compound & space group & system & functional & remark & surface energy [J/m²] \\
\hline
orthorhombic CoFe2Ni(100) surface & Imm2 & 4.9 Å film & MEAM (force field) & - & 2.2 \\
beta-silver telluride(001) surface & - & 3.8 Å film & PBE+D4 & doubtful: it includes the strain energy of another functional's geometry & 0.8 \\
orthorhombic HfO4V(010) surface & Cmmm & 10.0 Å film & PET-OMat-S (machine-learned potential) & - & 0.9 \\
monoclinic ordered TiGe0.5Si1.5(100) surface & C2 & 8.4 Å film & WC & doubtful: it includes the strain energy of another functional's geometry & 1.9 \\